Simulation summary

Ta4NbMo3C6 [Pm] | r2SCAN meta-GGA | cell volume (14 atoms) 166.8 Å³ | volume per atom 11.91 Å³
calcium indate (CaIn2O4) [#63] | DFT (PBEsol) | unit-cell volume 352.4 Å³ | number of atoms in the cell 28 | volume per atom 12.58 Å³
Y3ScCu4 [#229] | DFT-LDA | conventional cell volume (16 atoms) 296.7 Å³
GeMoN4 [#160] | r2SCAN meta-GGA | cell volume V (hexagonal axes) 166.9 Å³ | number of atoms in the cell 18
LaCuSi [#194] | DFT (PBEsol) | volume of the unit cell (Z = 2) 124.4 Å³
La3Os [#62] | r2SCAN meta-GGA | unit cell volume 501.9 Å³ | number of atoms in the cell 16
Pd8GaBi2 [#12] | r2SCAN meta-GGA | volume of the conventional unit cell (22 atoms) 372.9 Å³
SrMg2Pd3 [#191] | r2SCAN meta-GGA | unit cell volume 119.6 Å³ | number of atoms in the cell 6